First-principles data

When TaNbC2 (R-3m) is calculated with r2SCAN, the energy above the hull (EAH) is 18 meV per atom, the cohesive energy E$_c$ is 8.07 eV atom⁻¹, the density of states at the Fermi level is 0.33 per eV per atom, the bare Sommerfeld coefficient is 3.12 mJ/(mol K²), the volumetric mass density is 11.06 g/cm3 and the formation energy with SOC is -0.664 eV atom⁻¹. We ran r2SCAN+U on Ta3VO8 (Cm) and found that its energy above the hull (EAH) is 95 meV per atom, its density of states at the Fermi level is 0.10 per eV per atom, its bare Sommerfeld coefficient is 2.6 mJ/(mol K²), its volumetric mass density is 7.55 g/cm3 and its formation energy with SOC is -2.923 eV atom⁻¹. When Ni$_3$PtO$_6$ (R3) is calculated with r2SCAN+U, the energy above the hull (EAH) is 17 meV per atom, the density of states at the Fermi level is 0.17 per eV per atom, the bare Sommerfeld coefficient is 4.1 mJ/(mol K²), the volumetric mass density is 7.84 g/cm3 and the formation energy with SOC is -0.959 eV atom⁻¹. When Ti$_4$Ta$_2$Nb$_2$W (P$\bar{1}$) is calculated with r2SCAN, the energy above the hull (EAH) is 54 meV per atom, the cohesive energy E$_c$ is 6.14 eV atom⁻¹, the density of states at the Fermi level is 1.36 per eV per atom, the bare Sommerfeld coefficient is 28.89 mJ/(mol K²), the volumetric mass density is 9.82 g/cm3 and the formation energy with SOC is 0.030 eV atom⁻¹. We ran r2SCAN on Ca2YAu (P4mm) and found that its energy above the hull (EAH) is 86 meV per atom, its cohesive energy E$_c$ is 3.36 eV atom⁻¹, its density of states at the Fermi level is 0.69 per eV per atom, its bare Sommerfeld coefficient is 6.52 mJ/(mol K²), its volumetric mass density is 4.76 g/cm3 and its formation energy with SOC is -0.443 eV atom⁻¹. We ran r2SCAN on La2Cu2O5 (C2/m) and found that its entropy of lattice vibrations at 50 K is 14.4 J/(mol K), its entropy of lattice vibrations at 100 K is 56.7 J/(mol K), its entropy of lattice vibrations at 200 K is 144.9 J/(mol K), its entropy of lattice vibrations at 298 K is 214.2 J/(mol K), its entropy of lattice vibrations at 600 K is 357.3 J/(mol K) and its entropy of lattice vibrations at 1000 K is 468.0 J/(mol K). When Ca$_{12}$Cu$_6$In (Im$\bar{3}$) is calculated with r2SCAN, the energy above the hull (EAH) is 43 meV per atom, the cohesive energy E$_c$ is 2.78 eV atom⁻¹, the density of states at the Fermi level is 0.76 per eV per atom, the bare Sommerfeld coefficient is 34.2 mJ/(mol K²) and the volumetric mass density is 2.99 g/cm3. When amorphous Ta$_2$O$_5$-Sc$_2$O$_3$-HfO$_2$-SiO$_2$ (molar ratio 42.6:21.3:27.9:8.2) is calculated with r2SCAN+rVV10 (remark: a learned potential made the glass), the vibrational entropy at 300 K is 2.32 k_B per atom and the E$_{ZPE}$ is 72.4 meV per atom. When TaMo$_4$ (R$\bar{3}$m) is calculated with PBEsol+DMFT, the linear specific heat coefficient γ is 5.860 mJ/(mol K²). When NiAs-type RhBi (P6$_3$/mmc) is calculated with PBEsol, the lowest ω$_{opt}$(Γ) (< 0 if imaginary) is 102.6 cm^-1, the directionally averaged linear coefficient of thermal expansion (CTE) at 300 K is 10.72 10⁻⁶/K, the α$_{⊥c}$(300 K) is 12.10 10⁻⁶/K, the linear thermal expansivity along c at 300 K is 7.961 10⁻⁶/K, the average Grüneisen parameter at 300 K is 2.136 and the isobaric heat capacity at 300 K is 50.40 J/(mol K). When Co$_2$MnSe$_6$ (C2/m) is calculated with r2SCAN+rVV10, the energy above the hull (EAH) is 58 meV per atom, the cohesive energy E$_c$ is 3.71 eV atom⁻¹, the density of states at the Fermi level is 0.38 per eV per atom, the bare Sommerfeld coefficient is 8.01 mJ/(mol K²) and the volumetric mass density is 6.16 g/cm3. We ran r2SCAN on MgTi$_5$S$_{10}$ (P$\bar{1}$) and found that its energy above the hull (EAH) is 2 meV per atom, its cohesive energy E$_c$ is 4.99 eV atom⁻¹, its density of states at the Fermi level is 0.46 per eV per atom, its bare Sommerfeld coefficient is 17.4 mJ/(mol K²) and its volumetric mass density is 3.11 g/cm3. When Ta2NiAl3 (R-3m) is calculated with r2SCAN, the energy above the hull (EAH) is 11 meV per atom, the cohesive energy E$_c$ is 5.74 eV atom⁻¹, the density of states at the Fermi level is 0.47 per eV per atom, the bare Sommerfeld coefficient is 6.60 mJ/(mol K²), the volumetric mass density is 9.50 g/cm3 and the formation energy with SOC is -0.522 eV atom⁻¹. When BiGe$_2$Te$_4$ (Cmcm) is calculated with r2SCAN+rVV10, the energy above the hull (EAH) is 127 meV per atom, the cohesive energy E$_c$ is 2.98 eV atom⁻¹, the density of states at the Fermi level is 0.56 per eV per atom, the bare Sommerfeld coefficient is 9.31 mJ/(mol K²), the volumetric mass density is 7.09 g/cm3 and the formation energy with SOC is -0.008 eV atom⁻¹. We ran r2SCAN+U on BaLaMn2O6 (P4/mmm) and found that its energy above the hull (EAH) is 0.0 meV per atom, its density of states at the Fermi level is 0.09 per eV per atom, its bare Sommerfeld coefficient is 2.2 mJ/(mol K²) and its volumetric mass density is 6.69 g/cm3. We ran PBEsol+DMFT on FeO$_2$ (P4$_2$nm) and found that its linear specific heat coefficient γ is 61.26 mJ/(mol K²).